DFT results

Sc2In3 in P4/m by PET-OMAD-S (machine-learned potential) => volume of the unit cell (Z = 2) 219.5 Å³
CsCe2Br7 in Pnma, no. 62 by r²SCAN+U => volume of the unit cell 1498 Å³, number of atoms in the cell 40
Cs2KNp2S7 in I4/mmm by r²SCAN+rVV10 => volume of the unit cell 729.4 Å³, number of atoms in the cell 24
ordered Sn0.5Ge0.5Se0.125S0.125Te0.75 in Pm, no. 6 by DFT-HSE06 => volume of the unit cell (16 atoms) 456.5 Å³
CsAg2YCl6 in R-3, no. 148 by DFT-PBEsol => volume of the unit cell (hexagonal axes, 30 atoms) 956.6 Å³
ScAu2NiB in P4/mmm, no. 123 by DFT-PBEsol => volume of the unit cell (Z = 1) 74.05 Å³
Ti2NbMo3 in Amm2, no. 38 by PET-OMat-S (machine-learned potential) => volume of the unit cell 196.1 Å³, number of atoms in the cell 12, volume per atom 16.34 Å³
AgPdIrO4 in Imma, no. 74 by DFT-r2SCAN => volume of the unit cell (Z = 4) 364.6 Å³
Li6O(PO4)Br in F-43m by DFT-r2SCAN => volume of the unit cell (Z = 4) 565.8 Å³
BaAu in P63/mmc, no. 194 by DFT-PBEsol => volume of the unit cell 133.0 Å³, number of formula units Z 2
Y2CoRhB4 in Pmn21, no. 31 by DFT-r2SCAN => volume of the unit cell 191.8 Å³, number of atoms in the cell 16
Re2CoSn3 in Cmmm, no. 65 by optPBE-vdW => volume of the unit cell 238.2 Å³, number of formula units Z 2
NaAgTe in Cmme, no. 67 by TM => volume of the unit cell (12 atoms) 360.4 Å³
ordered Mg0.2Cd0.8O in I4/m, no. 87 by DFT-r2SCAN => volume of the unit cell 247.4 Å³, number of atoms in the cell 20
BeZnGe2As4 in I-42m, no. 121 by r²SCAN0 => volume of the unit cell (16 atoms) 331.0 Å³
VCoGe in P63mc, no. 186 by PET-OMat-S (machine-learned potential) => volume of the unit cell (6 atoms) 78.08 Å³, volume per atom 13.01 Å³
CoTa2O7 in C2/m, no. 12 by HSE06+D3 => volume of the unit cell (Z = 4) 495.2 Å³
ZrMn6GaPb5 in P-6m2 by DFT-HSE06 (remark: not the ground state; doubtful) => volume of the unit cell 278.5 Å³, number of formula units Z 1
cubic calcium zirconium trioxide by PET-OMat (a learned potential that was trained on PBE), at its own relaxed structure and not DFT's => volume of the unit cell (Z = 1) 70.75 Å³
TiNbGeC in P-3m1, no. 164 by r²SCAN+rVV10 => volume of the unit cell (8 atoms) 110.0 Å³
Cs2Zn3Se4 in Ibam, no. 72 by DFT-PBE => volume of the unit cell (Z = 4) 1079 Å³
Rb3AuC4 in R-3m, no. 166 by DFT-r2SCAN => volume of the unit cell (hexagonal axes) 658.1 Å³, number of atoms in the cell 24
In32Sb2Te15S31 in Pmm2, no. 25 by HSEsol => volume of the unit cell 2521 Å³, number of formula units Z 1, volume per atom 31.51 Å³
MoTaS4 in Pmmn, no. 59 by r²SCAN+D3(BJ) => volume of the unit cell (12 atoms) 224.1 Å³, volume per atom 18.68 Å³